Ba4CaCu2Cr4F28 (C2); r2SCAN+U; net moment: 8.00 μB/formula unit
NiCd2 (Cmcm); DFT (r2SCAN); net moment: 0.00 μB/formula unit
PbGaI5 (No. 82); r2SCAN+rVV10; net moment: 0.00 μB/formula unit
NiAlO3 (No. 148); DFT (PBEsol) (remark: another spin order may be lower); net moment: 1.0 μB/formula unit
mercury tungstate (No. 15); r2SCAN+rVV10; net moment: 0.00 μB/formula unit
RbPaSe3 (No. 62); r2SCAN+rVV10; net moment: 0.00 μB/formula unit
Al3O4F (P-3); r2SCAN+rVV10; net moment: 0.00 μB/formula unit
CsLuS2 (No. 194); DFT (PBE); net moment: 0.00 μB/formula unit